When tetragonal La10Sn4O3 in I4/mmm (wavelength: 555, thickness: 200) is calculated with DFT-PBEsol, the yellowness b* is -1, the chroma C* is 6, the share of sunlight that a flat surface absorbs is 45 %, the transmittance of daylight through a film 200 nm thick is 0.00 %, the width of the hyperbolic range of photon energy is 0.00 eV and the contrast of the reflectance between polarisations at 555 nm is 2 points.
We ran DFT-r2SCAN on Nd2RhAg in P21/m (wavelength: 300, thickness: 10) and found that its yellowness b* is 2, its chroma C* is 2, its share of sunlight that a flat surface absorbs is 43 %, its transmittance of daylight through a film 10 nm thick is 24 %, its width of the hyperbolic range of photon energy is 0.00 eV and its contrast of the reflectance between polarisations at 300 nm is 5 points.